Computed values

At the PBEsol level, Pb2ZrSnO6 in P4/mmm shows a strong-absorption onset (α = 10 μm⁻¹) of 3.426 eV, an optical reflectance for 589 nm light of 22.46 %, a n(589 nm) of 2.802, an optical constant k at λ = 589 nm of 0.000, a n(193 nm) of 2.044 and an optical constant k at λ = 193 nm of 2.109.